r2SCAN+D3(BJ)-ATM gives MgY4Zn2Al (10-10) (R-3m) (7.3-Å-thick slab) a workfunction of 3.33 eV.
r2SCAN+rVV10 gives MgVCo2 (110) (P4/mmm) (4.0-Å-thick slab) (remark: doubtful) a workfunction of 4.08 eV.
DFT-r2SCAN gives the (10-10) surface of Y2Ru3Ir (P63/mmc) (ending in Y2Ru over 2 Ru) a workfunction of 3.15 eV.
DFT-r2SCAN predicts that PrNi2Ge2 (101) (I4/mmm) (top layer half a plane of Pr, then Ni) has a workfunction of 3.18 eV.
DFT-r2SCAN gives the (101) surface of NbReSi (Ima2) (ending in 2 Si over 2 Nb) a workfunction of 4.49 eV.
DFT-r2SCAN predicts that Au2PdIn (100) (P4/mmm) (top layer AuPd, then AuIn) has a workfunction of 4.83 eV.
DFT-r2SCAN predicts that Ca2TiNbO6 (010) (P21/m) (top layer 2 O, then TiNb) has a workfunction of 2.62 eV.
DFT-PBEsol gives the (010) surface of La2PtSi2 (C2/m) (4.3 Å film) a workfunction of 2.47 eV.